Calculated properties

* Ge (germanium) (space group P6₃/mmc, #194): PBE unit cell volume 80.64 Å³, number of atoms in the cell 4
* Ti₆Al₄N₃ (space group R-3m, #166): r²SCAN unit cell volume (hexagonal axes) 521.8 Å³, number of atoms in the cell 39
* Co₅Ir₂Pd₈ (space group P-1, #2): r²SCAN unit cell volume 205.5 Å³, number of atoms in the cell 15
* YScZn₄ (space group F-43m, #216): r²SCAN unit cell volume (24 atoms) 424.6 Å³
* A15 Mo3Al (space group Pm-3n): PET-OMAD-S (machine-learned potential) unit cell volume 119.0 Å³, number of atoms in the cell 8
* L12 titanium trialuminide (space group Pm-3m, #221): TM unit cell volume (Z = 1) 61.32 Å³
* Be2ZnCdSTe3 (space group C2): r²SCAN unit cell volume (32 atoms) 788.7 Å³
* ScSb₂Se₃SBr (space group Cm, #8): PBEsol unit cell volume 398.6 Å³, number of formula units Z 2, volume per atom 24.91 Å³